Cs4Pu3O10 [Amm2] by DFT-r2SCAN -> electron effective mass along b 3.0 m0, a-axis electron effective mass 21 m0
Pt₅Ru [No. 65] by PBEsol+DMFT -> calculated band gap 0.0 eV